Simulation summary

When La2Ir2Ge2C (space group C2/m) is calculated with DFT (r2SCAN), the Fermi-level density of states is 0.59 per eV per atom.
We ran PBEsol, with the gap widened to HSE06's on BaCdO2 (space group Pnma, orthorhombic) and found that its ε_∞ (scissor-corrected to the HSE06 gap) is 4.5 and its static dielectric constant with the band gap corrected to the HSE06 value is 18.8.
When CaRh3SiGe (space group P-6m2, hexagonal) is calculated with hybrid DFT (HSE06), the lowest optical-branch frequency at the BZ center (negative for an imaginary mode) is 81.97 cm-1.
When electrons in CaPtO3 (space group Cmcm) is calculated with r2SCAN+SOC, the maximum power factor divided by relaxation time at 300 K is 26 ×10¹⁰ W/(m K² s), the maximum power factor divided by relaxation time at 600 K is 53 ×10¹⁰ W/(m K² s) and the maximum power factor divided by relaxation time at 900 K is 70 ×10¹⁰ W/(m K² s).
We ran r2SCAN+SOC on La3Ge3Cl2 (space group C2/m, monoclinic) (remark: The undoped crystal's own electrons and holes change the coefficient by 10 μV/K or more up to 10²¹ per cm³ at 300 K, up to 10²¹ at 600 K and up to 10²¹ at 900 K, and the second set's often at heavier doping and lower temperature too. Those values, of which some even have their sign reversed, hang on the overlap, and on giving electrons and holes the same relaxation time. r2SCAN can close a real gap. HSE06 gives these bands no gap) and found that its conductivity-to-relaxation-time ratio (undoped, most conductive direction, 300 K) is 160 ×10¹⁸ per Ω m s, its conductivity-to-relaxation-time ratio (undoped, most conductive direction, 600 K) is 160 ×10¹⁸ per Ω m s, its conductivity-to-relaxation-time ratio (undoped, most conductive direction, 900 K) is 160 ×10¹⁸ per Ω m s, its electrical conductivity divided by relaxation time (undoped, second-best conducting axis, 300 K) is 37 ×10¹⁸ per Ω m s, its electrical conductivity divided by relaxation time (undoped, second-best conducting axis, 600 K) is 37 ×10¹⁸ per Ω m s and its electrical conductivity divided by relaxation time (undoped, second-best conducting axis, 900 K) is 37 ×10¹⁸ per Ω m s.
We ran r2SCAN+rVV10 with HSE06 band edges on a vacancy on the C sublattice in AgC6F5 (pentafluorophenylsilver) (space group Cmcm, orthorhombic) (4c site (0, 0.4, 0.25), most favorable growth conditions for this defect) (remark: further charges may be stable) and found that its formation energy with the Fermi level at midgap is 2.45 eV.
We ran DFT (r2SCAN) on the Pd6Hg2Sb(041) surface (space group Cmmm, orthorhombic) and found that its γ_surf is 1.08 J/m^2.
We ran DFT (r2SCAN) on La2PdGa12 (space group P4/nbm, tetragonal) and found that its bulk resistivity times mean free path along the axis where the product is largest is 58.5 ×10⁻¹⁶ Ω m².
When Sc7Cl12 (space group R3, rhombohedral) is calculated with r2SCAN shifted to the HSE06 gap, the refractive index for 589 nm light polarised normal to the c axis is 2.88 and the refractive index n_c at 589 nm is 2.39.
We ran DFT (r2SCAN) on TaH (tantalum monohydride) (space group Cccm, orthorhombic) and found that its lattice parameter along the a axis is 3.502 Å, its length of lattice vector b is 4.812 Å, its cell length c is 4.854 Å, its calculated density is 14.78 g cm⁻³ and its mean nearest-neighbour (NN) spacing is 1.920 Å. Experimentally, TaH (phase not stated) has a density of 15.1 g/cm³ (298 K).
We ran r2SCAN+rVV10 on Sr2Ge2Sb (space group P4/mbm) and found that its principal component of the electric field gradient at the strontium site is 4.60 ×10²¹ V/m², its η_Q(Sr) is 0.61, its magnitude of e²qQ/h at the Sr site is 33.9 MHz, its highest-frequency Sr NQR line is 5.48 MHz, its principal component of the electric field gradient at the germanium site is -11.5 ×10²¹ V/m² and its η_Q(Ge) is 0.50.
We ran r2SCAN+rVV10 on bilayer NbOsS4 (remark: this method failed a lab check: work of separation) and found that its work of adhesion (W_ad) is 0.369 J/m^2.
We ran r2SCAN+rVV10 on Ni2Cu9P4 (space group I4/m, tetragonal) (non-spin-polarized) and found that its formation energy per atom is -0.06 eV per atom.
We ran DFT (r2SCAN) on CaMn2P2 (space group P-3m1, trigonal) and found that its electron DOS effective mass is 1.6 m_e, its effective density of states in the conduction band at 300 K is 4.9e+19 cm⁻³, its energy separation to the next conduction band of the same spin is 0.18 eV, its hole mass is 1.5 m_e, its density of states effective mass of holes is 1.7 m_e and its valence band effective density of states N_v at 300 K is 5.5e+19 cm⁻³.
We ran HSEsol on InNiSn (space group F-43m, cubic) and found that its calculated E_g is 0.00 eV.
When MgCd2SSe2 (space group Imm2) is calculated with hybrid DFT (HSE06), the formation energy per atom is -1.00 eV per atom.
We ran r2SCAN+D4 on K4Na2Li2Te3Se (space group Fmm2) and found that its effective mass of electrons is 0.26 m_e.
We ran r2SCAN+rVV10 on MoAlSi (space group I4mm, tetragonal) and found that its formation energy per atom is -0.32 eV per atom.
We ran HSE06+SOC on Sr2Sb2O2Se3 (space group C2/m, monoclinic) and found that its conductivity-to-relaxation-time ratio (undoped, most conductive direction, 600 K) is 0.00018 ×10¹⁸ per Ω m s, its conductivity-to-relaxation-time ratio (undoped, most conductive direction, 900 K) is 0.013 ×10¹⁸ per Ω m s, its electrical conductivity divided by relaxation time (undoped, second-best conducting axis, 600 K) is 0.00015 ×10¹⁸ per Ω m s, its electrical conductivity divided by relaxation time (undoped, second-best conducting axis, 900 K) is 0.012 ×10¹⁸ per Ω m s, its undoped electrical conductivity normalised by relaxation time τ (third principal axis, 600 K) is 1.6e-05 ×10¹⁸ per Ω m s and its undoped electrical conductivity normalised by relaxation time τ (third principal axis, 900 K) is 0.0012 ×10¹⁸ per Ω m s.
When ordered Cs0.5Na0.5InI2 (space group P2/m, monoclinic) is calculated with r2SCAN+rVV10, the average Bader volume of Cs is 38.5 Å^3, the average Bader volume of Na is 11.8 Å^3, the average Bader volume of In is 34.0 Å^3 and the average Bader volume of I is 56.9 Å^3.
We ran DFT (r2SCAN) on ordered GeS0.25Se0.5Te0.25 (space group R3m, rhombohedral) and found that its atomic volume is 24.2 Å3/atom.
We ran r2SCAN+rVV10 on glassy silicon potassium calcium oxide (K/(Si+K+Ca) = 0.21, Ca/(Si+K+Ca) = 0.19) (remark: a learned potential made the glass; the cells have voids) and found that its mass density (ρ) is 2.44 g cm⁻³.
We ran DFT (r2SCAN) on the (10-10) surface of PtPb (space group P63/mmc) (ending in Pb over 2 Pt) and found that its vacuum work function is 4.10 eV.
When RbCuWS4 (space group P21/m, monoclinic) is calculated with r2SCAN+rVV10, the per-atom electron population of the occupied Rb(4p) states is 6.0, the centroid of the occupied Rb 4p PDOS (E_VBM = 0) is -10.75 eV, the per-atom electron population of the occupied Cu(3d) states is 9.6, the centroid of the occupied Cu 3d PDOS (E_VBM = 0) is -2.39 eV, the per-atom electron population of the occupied W(5d) states is 4.7 and the per-atom electron population of the occupied S(3p) states is 4.6.
We ran DFT (r2SCAN) on MgNiCu2 (space group P4/mmm, tetragonal) and found that its compression modulus is 128 GPa.
When Fm-3m CoSi2(111) on P63/mmc Zr2N2S(0001) is calculated with r2SCAN+rVV10 (remark: this method failed a lab check: work of separation), the ideal work of separation (W_sep) is 2.81 J/m^2.
When Li3YSe3 (space group R-3, rhombohedral) is calculated with DFT (r2SCAN), the principal component of the electric field gradient at the lithium site is -0.03 ×10²¹ V/m², the η_Q(Li) is 0.47, the magnitude of e²qQ/h at the Li site is 0.029 MHz, the highest-frequency Li NQR line is 0.015 MHz, the principal component of the electric field gradient at the yttrium site is -0.68 ×10²¹ V/m² and the η_Q(Y) is 0.00.
When BaCo4Sb12 (space group Im-3, cubic) is calculated with r2SCAN+SOC, the m_L(Co) with spins along the a direction is 0.036 μ_B.
We ran DFT (r2SCAN) on a complex of the N self-interstitial and Sc on the Ga site in GaN (gallium nitride) and found that its E(+/2+) - E_VBM is -0.05 eV, its E(0/+) - E_VBM is 0.87 eV and its acceptor ionization energy (-/0) is 1.84 eV.
When Zr4AuGa3 (space group Pmm2, orthorhombic) is calculated with DFT (r2SCAN), the shortest Ga–Ga bond length is 2.56 Å, the closest Au–Ga contact distance is 2.62 Å and the closest Zr–Ga contact distance is 2.80 Å.
We ran DFT (r2SCAN) on Se on the Cu site (site 1 of 2) in kesterite-type CZTS (1 out of 8) and found that its lattice parameter along the a axis is 5.487 Å, its cell length c is 10.80 Å and its relative change in mean atomic volume is 2.459 %.
We ran Boltzmann equation in r2SCAN+rVV10 on Mg2TeSe (space group R3m) and found that its proportion of κ_L due to wave-like phonon tunnelling at 300 K (Boltzmann equation, r2SCAN) is 0.51 %, its ratio of κ_L in the most conductive direction to that in the least conductive at 300 K (Boltzmann transport, r²SCAN) is 1.26, its lattice contribution to the thermal conductivity along the least conducting axis at 300 K, calculated by solving the BTE with the r²SCAN functional is 10.32 W/m·K, its r2SCAN BTE mode-averaged phonon linewidth normalized by frequency at 300 K is 0.85 %, its average lattice thermal conductivity at 300 K from the Boltzmann transport equation with r2SCAN is 12.12 W/m·K and its mean phonon thermal conductivity κ_ph at 300 K and 20 nm grain size calculated using r2SCAN with van der Waals corrections is 3.02 W/m·K.